Q: What does r2SCAN+rVV10 with HSE06 band edges give for I4/mmm Sm2O2Te(103) on P-4m2 InGaSb2(112) [zincblende (110)] (remark: 4f levels left out)?
A: The hole barrier from the film into the substrate is -1.21 eV and the electron barrier from the substrate into the film is 0.70 eV.

Q: What does DFT-r2SCAN give for orthorhombic AgKO4P (Pna21)?
A: The atomic volume is 15.1 Å³/atom.

Task: estimate the r2SCAN+U result for LuCoO2 (R-3m).
Answer: hull distance 227 meV per atom and crystallographic density D<sub>x</sub> 7.51 g/cm^3

Q: What does r2SCAN + SOC give for hole carriers in MgCdTe<sub>2</sub> (R3m)?
A: The Seebeck coefficient α for a doping density of 1e+18/cm³ at 900 K is 648 μV K⁻¹, the Seebeck coefficient α for a doping density of 1e+19/cm³ at 900 K is 451 μV K⁻¹, the Seebeck coefficient α for a doping density of 1e+20/cm³ at 900 K is 260 μV K⁻¹ and the Seebeck coefficient α for a doping density of 1e+21/cm³ at 900 K is 102 μV K⁻¹.

Task: estimate the PET-OMat-S+D3(BJ) (machine-learned potential) result for ScAgS<sub>2</sub> (C2).
Answer: heat of formation -1.34 eV per atom

Q: What does r2SCAN + SOC give for Na2Ta2(P2O7)3 (P63/m)?
A: The bandgap (r2SCAN, SOC included) is 4.02 eV.

Q: What does r2SCAN + SOC give for MoMnGaC (P-6m2)?
A: The orbital moment of Mo for c-axis magnetisation is -0.005 Bohr magnetons and the orbital moment of Mo for a-axis magnetisation is -0.003 Bohr magnetons.

Q: What does DFT-HSE06 give for BeCd2O3 (Imm2) (-2.4% biaxial strain in the (001) plane)?
A: The lowest Γ-point phonon frequency excluding acoustic modes (imaginary reported as negative) is 63.22 1/cm.